| Crystal | Space group | Case | Theory | Remark | Result |
|---|---|---|---|---|---|
| FeAl3 | P42/mnm | - | r2SCAN | - | electron density of states mass 1.8 m_e; effective density of conduction states at 300 K 5.9e+19 per cm³; distance to the next conduction band 0.00 eV; hole mass 0.61 m_e; hole density of states mass 1.2 m_e; effective density of valence states at 300 K 3.1e+19 per cm³ |
| CaPtZn2Ge | Imm2 | - | r2SCAN | - | unscreened plasma energy of free electrons 5.68 eV; least unscreened plasma energy over polarisations 5.43 eV; lowest plasmon 14.13 eV; plasmonic quality −ε1/ε2 at 633 nm 0.81; sunlight absorbed by an opaque piece 35 %; daylight through a 10 nm film 41 % |
| ZrTi3O8 | C222 | - | HSE06 | - | volume 12.0 Å³/atom |
| Cu2AgZn6 | #12 | - | r2SCAN | - | mean Bader basin volume (Cu) 13.1 Å³; mean Bader basin volume (Ag) 17.2 Å³; mean Bader basin volume (Zn) 13.2 Å³ |
| Ni2In3(10-10) with a Sn(110) overlayer | - | - | r²SCAN+rVV10 | - | work of separation 2.07 J/m²; shortest distance across 2.59 Å; contact potential 0.289 eV |
| Ni5AlB2 | #71 | - | r2SCAN | - | unscreened plasma energy of free electrons 4.26 eV; least unscreened plasma energy over polarisations 3.26 eV; lowest plasmon 14.94 eV; plasmonic quality −ε1/ε2 at 633 nm 0.41; sunlight absorbed by an opaque piece 38 %; daylight through a 10 nm film 30 % |
| InSe(0001) [P63/mmc] with a Ca(111) overlayer | - | - | r²SCAN+rVV10 | this method failed a lab check: work of separation | work of separation 1.92 J/m² |
| NaAuBaTeSe | #3 | - | r2SCAN | - | lowest optical phonon at the zone centre (negative if imaginary) 37.14 cm⁻¹; mean electronic relative permittivity 5.374; long-wavelength refractive index (mean over directions) 2.318 |
| Y12Pd6Al | #204 | - | r2SCAN | - | field gradient Vzz (Y) -2.38 ×10²¹ V/m²; field gradient's asymmetry (Y) 0.45; field gradient Vzz (Pd) -17.4 ×10²¹ V/m²; field gradient's asymmetry (Pd) 0.82; quadrupole coupling size (Pd) 278 MHz; highest NQR line (Pd) 75.8 MHz |
| BeGaAlSiN4 | #7 | - | r2SCAN | - | bulk modulus 218 GPa |
| Pb3Se2At2 | #12 | - | r²SCAN+rVV10 | - | energy above hull 32 meV/atom; density 7.76 g/cm³; formation energy with spin-orbit coupling -0.467 eV/atom |
| AgIn3Sb2Te2 | #115 | hole transport | r²SCAN+SOC | The undoped crystal's own electrons and holes change the coefficient by 10 μV/K or more up to 10¹⁹ per cm³ at 300 K, up to 10¹⁹ at 600 K and up to 10²⁰ at 900 K, and the second set's often at heavier doping and lower temperature too. Those values, of which some even have their sign reversed, hang on the gap, and on giving electrons and holes the same relaxation time. r2SCAN usually makes a gap too narrow. HSE06 gives these bands a gap of 0.27 eV | highest power factor over relaxation time (300 K) 4.3 ×10¹⁰ W/(m K² s); highest power factor over relaxation time (600 K) 12 ×10¹⁰ W/(m K² s) |